Calculations on Sb2S (P4/nmm) with r2SCAN+D3(BJ) (remark: without LO-TO splitting) yield an ω_max(Γ) of 222 cm-1.
With r2SCAN+U, we obtain for the nickel iridium fluoride NiIr2F8 (C2/m) an electron effective mass mn* (density of states) of 6.1 m₀, an effective conduction band density of states (300 K) of 3.8e+20 per cm³, an energy distance to the next-lowest conduction band with the same spin orientation of 0.34 eV, a hole effective mass of 3.7 m₀, a density of states effective mass of holes of 9.4 m₀ and an effective density of states for holes at T = 300 K of 7.2e+20 per cm³.
Calculations on a hydrogen monovacancy in C16H12N2O8 (P-1) (lattice site 2i, frac. coords [0.24, 0.62, 0.99]) with r2SCAN+rVV10 with HSE06 band edges yield a no. of unpaired electrons for defect charge +1 of 0.00 and a no. of unpaired electrons for defect charge 0 of 1.
With r2SCAN, we obtain for In5Ga4Sn intermetallic (Cm) a ħω_p of 7.46 eV, an rms band velocity at the Fermi level of 11.5 ×10⁵ m/s, a ρ0 × λ of 10.8 ×10⁻¹⁶ Ω m², a minimum plasma frequency of 6.82 eV, a plasma frequency along the direction where it is highest of 8.18 eV and a ρ × λ (best axis) of 9.20 ×10⁻¹⁶ Ω m².
With r2SCAN+rVV10, we obtain for Y6PTe5 (C2/m) a lightness (L*) of 53, a CIE 1976 a* coordinate of 9, a b* (CIELAB color) of 4 and a chroma in the CIE L*a*b* colour space of 9.
With r2SCAN, we obtain for La2Ir3PdAl4 intermetallic (P-4m2) an elastic modulus c11 of 166 GPa, an elastic modulus c12 of 103 GPa, an elastic modulus c13 of 115 GPa, an elastic modulus c33 of 173 GPa, an elastic modulus c44 of 40.3 GPa and an elastic modulus c66 of 27.2 GPa.
Calculations on C5H6NO3P (Pna21) with r2SCAN+rVV10 yield an effective mass of holes in the a direction of 2.9 m₀ and a b-axis hole mass mh,b of 19 m₀.
Calculations on KSc8B12 (Pmma) with PBEsol yield a net spin moment of 0.00 μB/atom.
With PBEsol, we obtain for NaLi2Sb (Fm-3m) a lowest zone-centre optic mode frequency (negative when imaginary) of 141.7 cm-1.
With r2SCAN with HSE06 band edges, we obtain for nitrogen incorporated on the carbon sublattice in rhombohedral boron carbide (R-3m) (Wyckoff 6c, x = 0, y = 0, z = 0.11) a FWHM at 300 K of the luminescence from hole capture by a centre of charge 0 of 0.42 eV.
With r2SCAN, we obtain for the titanium iridium silicide TiIr5Si (P4/mmm) a D_calc of 16.94 g/cm3, a decomposition energy ΔEd (compound minus competing phases) of 90 meV/atom, a cohesive energy of 7.00 eV per atom and an electronic DOS g(EF) of 0.58 per eV per atom.
Calculations on Y2Ag intermetallic (P-62m) (under an applied pressure of 4 GPa) with r2SCAN yield an atomic volume of 25.9 Å3/atom.